Calculated properties

SnGe3S4 (Pm) was studied in r²SCAN+rVV10 and r²SCAN, where its frequency of the most intense Raman mode equals 213 cm^-1, its integrated intensity of the strongest Raman line as a percentage of the total equals 15, its scattering efficiency of the strongest Raman line equals 6800 ×10⁻⁹ per cm per sr, its differential Raman cross section per unit volume summed over all lines equals 47000 ×10⁻⁹ per cm per sr and its average ion-clamped dielectric constant equals 11.29.
Within r2SCAN, Zr4Ru5Sn (P4/mmm) is found to have a plasma energy ħω_p of 3.19 eV, an rms band velocity at the Fermi level of 6.38 ×10⁵ m/s, an electrical resistivity times electron MFP of 33.2 ×10⁻¹⁶ Ω m², a minimum plasma frequency of 1.07 eV, a maximum Drude plasma frequency of 3.83 eV and a best-axis ρλ of 22.9 ×10⁻¹⁶ Ω m².